Computed values

| Compound | Space group | Method | Result |
|---|---|---|---|
| ordered LaCo2Ga0.5Al0.5 | #164 | r²SCAN | (ρλ)_max (worst transport axis) 20.0 ×10⁻¹⁶ Ω m²; spin polarization P of the electric current 28 % |
| Y3CSb | #63 | r²SCAN | (ρλ)_max (worst transport axis) 73.9 ×10⁻¹⁶ Ω m² |
| Sr2NiCuSb2 | #187 | r2SCAN+rVV10 | (ρλ)_max (worst transport axis) 165 ×10⁻¹⁶ Ω m² |
| HfTiZn3 | Cmcm | r²SCAN | (ρλ)_max (worst transport axis) 34.4 ×10⁻¹⁶ Ω m²; spin polarization P of the electric current 7 % |
| Ca3Ga4Ge2 | #189 | r²SCAN | (ρλ)_max (worst transport axis) 23.9 ×10⁻¹⁶ Ω m² |
| SrPtSb2 | P21/m | r2SCAN+rVV10 | (ρλ)_max (worst transport axis) 49.9 ×10⁻¹⁶ Ω m² |
| Ba2GeBi5 | #107 | r2SCAN+rVV10 | (ρλ)_max (worst transport axis) 70.8 ×10⁻¹⁶ Ω m² |
| Mn4CoRu | Cmmm | r²SCAN | (ρλ)_max (worst transport axis) 22.7 ×10⁻¹⁶ Ω m²; spin polarization P of the electric current -8 % |
| Ir2ZnB | Cmcm | r²SCAN | (ρλ)_max (worst transport axis) 17.9 ×10⁻¹⁶ Ω m² |
| Ca2MgCu4Ge3 | #115 | r²SCAN | (ρλ)_max (worst transport axis) 14.9 ×10⁻¹⁶ Ω m² |
| ThPt2B2C | I4/mmm | r²SCAN | (ρλ)_max (worst transport axis) 12.7 ×10⁻¹⁶ Ω m² |
| HfTi2Ni2Pd2As4 | #6 | r²SCAN | (ρλ)_max (worst transport axis) 278 ×10⁻¹⁶ Ω m² |
| Sc2Ni2Ag | #127 | r²SCAN | (ρλ)_max (worst transport axis) 12.4 ×10⁻¹⁶ Ω m² |
| Nd3Ir | #62 | r²SCAN | (ρλ)_max (worst transport axis) 31.4 ×10⁻¹⁶ Ω m²; spin polarization P of the electric current 8 % |
| Ca3Au4Zn2In2 | #164 | r²SCAN | (ρλ)_max (worst transport axis) 32.9 ×10⁻¹⁶ Ω m² |
| LaAu2ZnGa2 | #164 | r²SCAN | (ρλ)_max (worst transport axis) 20.0 ×10⁻¹⁶ Ω m² |
| ordered Mg0.75Zn0.25Zr3 | #123 | r²SCAN | (ρλ)_max (worst transport axis) 25.4 ×10⁻¹⁶ Ω m² |
| ScZr3C2Te2 | P3m1 | r²SCAN | (ρλ)_max (worst transport axis) 54.5 ×10⁻¹⁶ Ω m² |
| NiTe2Se2 | #12 | r2SCAN+rVV10 | (ρλ)_max (worst transport axis) 37.6 ×10⁻¹⁶ Ω m²; spin polarization P of the electric current 28 % |
| GdOs2Al2B | #123 | r²SCAN | (ρλ)_max (worst transport axis) 20.6 ×10⁻¹⁶ Ω m²; spin polarization P of the electric current 16 % |
| Ti3NiZn2 | #123 | r²SCAN | (ρλ)_max (worst transport axis) 66.4 ×10⁻¹⁶ Ω m²; spin polarization P of the electric current -52 % |
| Ba2Rh2Ga | #166 | r2SCAN+rVV10 | (ρλ)_max (worst transport axis) 91.1 ×10⁻¹⁶ Ω m²; spin polarization P of the electric current 14 % |
| Li3Pd4Ga2 | P-3m1 | r²SCAN | (ρλ)_max (worst transport axis) 14.7 ×10⁻¹⁶ Ω m² |
| Co3Ni2 | #166 | r²SCAN | (ρλ)_max (worst transport axis) 10.2 ×10⁻¹⁶ Ω m²; spin polarization P of the electric current 50 % |